{"compound": "orthorhombic RbKCdPb", "space_group": "Ama2", "method": "r2SCAN meta-GGA", "K NQCC (absolute value) [MHz]": 1.36, "position of the highest-frequency peak in the potassium NQR spectrum [MHz]": 0.708, "principal component of the electric field gradient at the cadmium site [×10²¹ V/m²]": -22.4, "Cd quadrupolar asymmetry parameter η_Q": 0.22, "principal component of the electric field gradient at the lead site [×10²¹ V/m²]": 13.6, "Pb quadrupolar asymmetry parameter η_Q": 0.99}
{"compound": "hexagonal SrTiSi3O9", "space_group": "P-6c2", "method": "r2SCAN meta-GGA", "Ti NQCC (absolute value) [MHz]": 0.527, "position of the highest-frequency peak in the titanium NQR spectrum [MHz]": 0.113, "principal component of the electric field gradient at the silicon site [×10²¹ V/m²]": 2.59, "Si quadrupolar asymmetry parameter η_Q": 0.64}
{"compound": "orthorhombic Y3MgAg3In2", "space_group": "Amm2", "method": "r2SCAN meta-GGA", "In NQCC (absolute value) [MHz]": 135, "position of the highest-frequency peak in the indium NQR spectrum [MHz]": 22.4}
{"compound": "tetragonal SrLa2Mg3", "space_group": "P4/mmm", "method": "r2SCAN meta-GGA", "La NQCC (absolute value) [MHz]": 15.9, "position of the highest-frequency peak in the lanthanum NQR spectrum [MHz]": 3.40}
{"compound": "monoclinic LaGaBr4", "space_group": "C2/m", "method": "r²SCAN+rVV10", "Ga NQCC (absolute value) [MHz]": 8.02, "position of the highest-frequency peak in the gallium NQR spectrum [MHz]": 4.05}
{"compound": "Li2ScTiO4", "space_group": "Imm2", "method": "r²SCAN+U", "Ti NQCC (absolute value) [MHz]": 38.4, "position of the highest-frequency peak in the titanium NQR spectrum [MHz]": 8.15}
{"compound": "SrMgAu2Si2", "space_group": "P-3m1", "method": "r2SCAN meta-GGA", "Mg NQCC (absolute value) [MHz]": 2.25, "position of the highest-frequency peak in the magnesium NQR spectrum [MHz]": 0.676, "principal component of the electric field gradient at the silicon site [×10²¹ V/m²]": 3.59, "Si quadrupolar asymmetry parameter η_Q": 0.00}
{"compound": "hexagonal MgZr6Bi2", "space_group": "P-62m", "method": "r2SCAN meta-GGA", "Bi NQCC (absolute value) [MHz]": 127, "position of the highest-frequency peak in the bismuth NQR spectrum [MHz]": 21.2}
{"compound": "CsCaBiI6", "space_group": "P312", "method": "r²SCAN+rVV10", "Ca NQCC (absolute value) [MHz]": 0.116, "position of the highest-frequency peak in the calcium NQR spectrum [MHz]": 0.025, "principal component of the electric field gradient at the bismuth site [×10²¹ V/m²]": -2.03, "Bi quadrupolar asymmetry parameter η_Q": 0.00, "Bi NQCC (absolute value) [MHz]": 20.7, "position of the highest-frequency peak in the bismuth NQR spectrum [MHz]": 3.45}
{"compound": "orthorhombic Au3In2Ge", "space_group": "Cmc21", "method": "r2SCAN meta-GGA", "Ge NQCC (absolute value) [MHz]": 22.6, "position of the highest-frequency peak in the germanium NQR spectrum [MHz]": 3.61}
{"compound": "orthorhombic LiCrCl4", "space_group": "Imma", "method": "r²SCAN+U", "Cr NQCC (absolute value) [MHz]": 18.2, "position of the highest-frequency peak in the chromium NQR spectrum [MHz]": 9.16}
{"compound": "monoclinic BaNi(SO4)2", "space_group": "C2/m", "method": "r²SCAN+U", "Ni NQCC (absolute value) [MHz]": 5.62, "position of the highest-frequency peak in the nickel NQR spectrum [MHz]": 2.83, "principal component of the electric field gradient at the sulfur site [×10²¹ V/m²]": -0.68, "S quadrupolar asymmetry parameter η_Q": 0.18, "S NQCC (absolute value) [MHz]": 1.13, "position of the highest-frequency peak in the sulfur NQR spectrum [MHz]": 0.570}